DFT results

Calculations on cubic NiCuTe [F-43m] with PET-OMat-S (machine-learned potential) (remark: without LO-TO splitting) yield a top zone-centre optical mode of 207 cm⁻¹.